Simulation summary

crystal	space group	theory	remark	enthalpy of formation [eV per atom]
Ta2VNi6Zn3	Cmmm	PET-OMat-S (machine-learned potential)	-	-0.2
MgZnP	C2/m	r2SCAN	-	-0.4
Sr3Cu3Mn2O4S3	P2	r2SCAN	-	-1.8
Hf2PtSSe5	P3m1	HSE06	doubtful: it includes the strain energy of another functional's geometry	-1.2